Computed values

Compound	Symmetry	Case	Theory	Remark	Result
non-crystalline silver-tellurium (21 at.% Ag and 79 at.% Te)	-	-	r²SCAN+rVV10	a learned potential made the glass	harmonic heat capacity (100 K) 0.175 J/(g K); harmonic heat capacity (150 K) 0.189 J/(g K); harmonic heat capacity (200 K) 0.194 J/(g K); harmonic heat capacity (250 K) 0.197 J/(g K); harmonic heat capacity (300 K) 0.198 J/(g K); harmonic heat capacity (400 K) 0.200 J/(g K)
RuSi$_{0.733}$Al$_{0.267}$	#221	statistically disordered mixed crystal	r2SCAN meta-GGA	-	volume 12.5 Å³/atom
InCu3O2	R-3m	-	HSE12s+SOC	-	theoretical band gap 0.00 eV
C16H17N5O2	Cc	-	HSE06 hybrid DFT	-	theoretical least direct gap 3.71 eV; theoretical band gap with spin-orbit coupling 3.68 eV